Computed values

Ga5LaSc4 [P4/mmm] / r2SCAN / electric field gradient Vzz at La: -10.9 ×10²¹ V/m² / electric field gradient asymmetry η at the lanthanum nucleus: 0.00 / modulus of the lanthanum nuclear quadrupole coupling e²Qq/h: 54.3 MHz / frequency of the uppermost La NQR line: 11.6 MHz
BCAO (BaCo2(AsO4)2) [R-3] / r2SCAN+U / Ba c-axis RMS displacement at 298 K: 0.114 angstrom / rms thermal displacement of Ba atoms normal to the c axis at 298 K: 0.106 angstrom / Co c-axis RMS displacement at 298 K: 0.097 angstrom / rms thermal displacement of Co atoms normal to the c axis at 298 K: 0.070 angstrom / As c-axis RMS displacement at 298 K: 0.081 angstrom / rms thermal displacement of As atoms normal to the c axis at 298 K: 0.067 angstrom
PtS8Sn3 [R-3m] / r2SCAN and r2SCAN+rVV10 / highest polar LO phonon frequency: 343 cm⁻¹
CoPd2Ni4 [R3m], (11-20) surface, 3.9 Å film / PBEsol+DMFT / maximum PM-phase persistent d-shell moment: 1.767 μB / maximum equal-time d-shell moment: 1.947 μB